## matlockite-type lanthanum oxychloride
QSGW with the vertex results
band gap by QSGW with the vertex: 7.01 eV
least direct gap by QSGW with the vertex: 7.01 eV